{"compound": "Cu₁₆Mg₇PdGe₈Te₃₂", "space_group": "I-42m, tetragonal", "method": "r²SCAN+rVV10", "unit cell volume [Å³]": 3558, "number of atoms in the cell": 128}
{"compound": "ZnIn", "space_group": "P63/mmc", "method": "PET-OMAD-S (machine-learned potential)", "cell volume V [Å³]": 83.26, "number of atoms in the cell": 4}
{"compound": "Na₂Te₅", "space_group": "C2/m, monoclinic", "method": "PET-OMAD-S (machine-learned potential)", "remark": "doubtful: it relaxed to a cell whose proportions differ from the given one's by over 8%", "cell volume V (Z = 2) [Å³]": 451.8, "volume per atom [Å³]": 32.27}
{"compound": "MnCoAs₄", "space_group": "P2/m, monoclinic", "method": "MACE-MPA-0 (machine-learned potential)", "conventional cell volume [Å³]": 94.86, "number of formula units Z": 1, "volume per atom [Å³]": 15.81}
{"compound": "Ir4Rh4Zn4Al3Ge", "space_group": "P-42m", "method": "PET-OMAD-S (machine-learned potential)", "unit-cell volume [Å³]": 212.1, "number of atoms in the cell": 16}
{"compound": "RhPO4", "space_group": "Imma", "method": "r²SCAN", "volume of the conventional unit cell [Å³]": 879.8, "number of atoms in the cell": 72}
{"compound": "TiV3C4", "space_group": "Pm-3m", "method": "GGA-PBEsol", "unit-cell volume [Å³]": 72.01, "number of atoms in the cell": 8, "volume per atom [Å³]": 9.002}
{"compound": "SrTiNiAs₂", "space_group": "I-4m2, tetragonal", "method": "MACE-MPA-0 (machine-learned potential)", "unit cell volume [Å³]": 205.7, "number of atoms in the cell": 10, "volume per atom [Å³]": 20.57}
{"compound": "θ-aluminum oxide", "space_group": "C2/m, monoclinic", "method": "DFT-LDA", "volume of the unit cell [Å³]": 182.5, "number of formula units Z": 4, "volume per atom [Å³]": 9.124}
{"compound": "Hf₂TeS₃", "space_group": "P-3m1, trigonal", "method": "r²SCAN+rVV10", "volume of the conventional unit cell [Å³]": 300.1, "number of formula units Z": 2}
{"compound": "bismuth diselenide (BiSe₂)", "space_group": "P-1, triclinic", "method": "PET-OMat-S+D3(BJ) (machine-learned potential)", "cell volume [Å³]": 170.8, "number of atoms in the cell": 6, "volume per atom [Å³]": 28.46}
{"compound": "In₂GaAlP₄", "space_group": "Cm, monoclinic", "method": "GFN1-xTB (tight binding)", "conventional cell volume [Å³]": 380.9, "number of atoms in the cell": 16, "volume per atom [Å³]": 23.81}